Computed values

Bi1 Mg4 Sn3 Sr2 [P-4m2] was studied in r2SCAN, where its unscreened Drude ħω_p equals 4.19 eV, its lowest unscreened intraband plasma energy over electric-field directions equals 0.28 eV, its lowest plasmon excitation energy equals 11.47 eV, its percentage of solar radiation absorbed by an opaque slab equals 48 %, its luminous transmittance T_lum for a 10 nm thin film equals 18 % and its width of the hyperbolic frequency range equals 0.85 eV.

Within OFR2, Sc3Ni2Cu3 [P-62m] is found to have a calculated electronic band gap of 0.0 eV.

Within MACE-MPA-0 (machine-learned potential), Al1 Cr1 Ni1 Ti1 [F-43m] (+2.4% uniaxial strain along [001]) (remark: without LO-TO splitting) is found to have a top zone-centre optical mode of 298 cm-1.

Within r2SCAN+rVV10 and r2SCAN, Ag2 S1 Te3 Y2 [Cm] is found to have an elastic constant C44 of 29.1 GPa, an elastic constant C55 of 25.7 GPa, an elastic constant C66 of 19.7 GPa, an elastic constant C15 of -0.6 GPa, an elastic constant C25 of -0.7 GPa and an elastic constant C35 of -0.8 GPa.

KHoS2(10-14) grown on ZnSe(110) was studied in r2SCAN+rVV10, where its work of separation (WoS) equals 0.550 J m⁻², its shortest film–substrate distance equals 2.39 Å and its interface dipole potential step ΔV equals -1.19 eV.

Within HSE06, Al2 O10 Rb2 Si3 [Fdd2] is found to have a calculated minimum direct band gap of 6.52 eV and a calculated E_g^SOC of 6.52 eV.

Au3 Ga1 Mn1 [Cmcm] was studied in r2SCAN, where its magnetic moment per atom equals 0.0 μB/atom.

Within r2SCAN, B4 Ta3 W3 [Amm2] is found to have an unscreened Drude ħω_p of 4.58 eV, a lowest unscreened intraband plasma energy over electric-field directions of 4.14 eV, a percentage of solar radiation absorbed by an opaque slab of 42 %, a luminous transmittance T_lum for a 10 nm thin film of 21 %, a width of the hyperbolic frequency range of 0.00 eV and an interband ε_2 averaged over 800–2500 nm of 40.

The (001) face of Au1 Gd1 [Cmcm] (outermost layer Au1 Gd1, subsurface Au1 Gd1) was studied in r2SCAN, where its surface energy equals 1.2 J m⁻².

Within r2SCAN, O7 Ru1 Tl3 [Pbam] is found to have an average Bader charge of Tl of 1.63 e, an average Bader charge of Ru of 2.19 e and an average Bader charge of O of -1.01 e.

PbCdMn2F8 [Cmmm] was studied in r2SCAN+U, where its m_e*[001] equals 0.74 mₑ, its m_e*[100] equals 0.80 mₑ and its electron effective mass along the b axis equals 0.86 mₑ.

Mg16AuAl12 [Cm] was studied in r2SCAN, where its resistivity × MFP, worst axis equals 20.7 ×10⁻¹⁶ Ω m².

AgGaSnS4 [I-4] (at 600 K) was studied in r2SCAN+rVV10, where its median heat-carrier MFP equals 24 nm, its median phonon group velocity (heat-carrying modes) equals 1.8 km s⁻¹ and its κ-weighted median phonon relaxation time equals 12 ps.

cobalt tetrachloroaluminate [C2/c] was studied in r2SCAN+U+rVV10, where its r.m.s. amplitude of vibration of chlorine parallel to the a axis at 298 K equals 0.163 Å, its root-mean-square displacement of chlorine atoms along b at 298 K equals 0.172 Å and its 298 K rms displacement ⟨u_c²⟩^(1/2) of chlorine atoms equals 0.144 Å.

NaLi2CeBr6 [R3] was studied in r2SCAN+U, where its energy above the ground-state hull equals 28 meV atom⁻¹ and its ρ equals 3.79 g cm⁻³.

Within PBEsol, Cd2 Co1 V1 [P4/mmm] is found to have a magnetic moment per atom of 0.3 μB/atom.

Within r2SCANh, MgAg2SnS4 [P-42m] is found to have a calculated lowest direct bandgap of 1.615 eV.

Within r2SCAN+rVV10, tin(IV) selenide [P2_1/c] is found to have an incompressibility of 11 GPa.

Bi2 Ca1 Ga1 [P4/mmm] was studied in r2SCAN+rVV10, where its reflectivity at 450 nm equals 73 %, its reflectivity at 550 nm equals 74 %, its reflectivity at 633 nm equals 78 % and its reflectivity at 650 nm equals 78 %.

the junction between In0.375Al0.3125Ga0.3125As and In0.6875Al0.3125As0.6875P0.3125, pseudomorphic on InP(001) was studied in HSE06 + spin-orbit coupling, where its CBM of the second layer relative to the first layer equals 0.055 eV, its VBM of the first layer relative to the second layer equals 0.127 eV, its calculated band gap of the first layer equals 1.127 eV and its calculated band gap of the second layer equals 1.308 eV.

Within r2SCAN, Lu2 N1 S1 [R3m] (on the lattice of Sc2NS) is found to have a mean nearest-neighbour distance of 2.360 Å and an average nearest-neighbor distance at the 3-coordinate Lu site of 2.290 Å.

Nb2 Ni1 S4 Se2 [C2/m] was studied in r2SCAN+rVV10, where its incompressibility equals 44 GPa.

Within r2SCAN, RbCr3S5 [C2/m] is found to have an average Bader charge of Rb of 0.82 e, an average Bader charge of Cr of 1.40 e and an average Bader charge of S of -1.01 e.

Ga on Si's site next to S on C's site in 4H-SiC [P63mc] was studied in HSE06, where its association energy (Fermi energy at the valence band edge, energy cost of separating the pair) equals 1.15 eV, its association energy (Fermi energy at mid-gap, energy cost of separating the pair) equals 1.38 eV, its association energy (Fermi energy at the conduction band edge, energy cost of separating the pair) equals 0.60 eV and its association energy (neutral defects, energy cost of separating the pair) equals 3.52 eV.

Within r2SCAN, Ge2 Ta3 [P4/mbm] is found to have an elastic constant C11 of 305 GPa, an elastic constant C12 of 164 GPa, an elastic constant C13 of 152 GPa, an elastic constant C33 of 293 GPa, an elastic constant C44 of 127 GPa and an elastic constant C66 of 103 GPa.

Cs3W2NCl10 [I4/mmm] was studied in r2SCAN+U+rVV10, where its average volume per atom equals 30 Å³/atom.

Cu1 Rh1 Sc2 [Fm-3m] was studied in r2SCAN, where its L* equals 70, its CIE a* equals 0.00, its b* equals 13 and its CIELAB chroma equals 13.

Within HSE06, O6 Ra2 Sc2 Sr1 [I4/mmm] is found to have a calculated minimum direct band gap of 4.03 eV, a calculated E_g^SOC of 4.03 eV and a calculated E_g^dir (with SOC) of 4.03 eV.

Within r2SCAN, B1 Ba1 Cu1 S3 [C2/m] is found to have a Ba 5p electron count per atom (filled states) of 6.0, a centre of gravity of the occupied Ba 5p states with respect to the top of the valence band of -12.57 eV, a Cu 3d electron count per atom (filled states) of 9.7, a centre of gravity of the occupied Cu 3d states with respect to the top of the valence band of -1.79 eV, a B 2p electron count per atom (filled states) of 2.3 and a S 3p electron count per atom (filled states) of 4.8.

Al2AsS4 [P4/nnc] was studied in r2SCAN, where its energy above the ground-state hull equals 61 meV atom⁻¹, its cohesive energy (E_coh) equals 4.00 eV/atom and its ρ equals 2.72 g cm⁻³.

Within r2SCAN + spin-orbit coupling, p-type transport in Ba2 S5 Zn1 Zr1 [Cmc2_1] (remark: The undoped crystal's own electrons and holes change the coefficient by 10 μV/K or more up to 10¹⁸ per cm³ at 900 K, and the second set's often at heavier doping and lower temperature too. Those values hang on the gap, and on giving electrons and holes the same relaxation time. r2SCAN usually makes a gap too narrow. HSE06 gives these bands a gap of 1.78 eV) is found to have a highest power factor normalised by the relaxation time at 300 K of 6.9 ×10¹⁰ W/(m K² s) and a highest power factor normalised by the relaxation time at 900 K of 21 ×10¹⁰ W/(m K² s).

Within r2SCAN, Pd9 Sc2 Ti1 [P4/mmm] (remark: metallic, and in good metals electrons carry most of the heat) is found to have a Pugh ratio (K/G) of 2.36, a speed of sound (longitudinal) of 5.20 km s⁻¹, a transverse elastic wave velocity v_t of 2.71 km s⁻¹, a Debye velocity of 3.03 km s⁻¹, a Debye temperature θ_D of 363 K and a glass limit of κ_lat of 0.96 W/m·K.